Computed values

lanthanum platinum boride (LaPt₃B₂) (#191)
functional: r2SCAN
remark: the magnetic order is undecided
largest local moment: 0.12 Bohr magnetons
Js: 0.00 T
absolute value of the spin polarization at EF: 0.0 %
energy of the lowest non-ferromagnetic order relative to the ferromagnetic state: -3 meV per magnetic atom

Sb₂Te₃ (#62), two-dimensional crystal, number of layers: 2
functional: PET-OMAD-S+D3(BJ) (machine-learned potential)
cleavage energy Ecl: 0.8 J/m²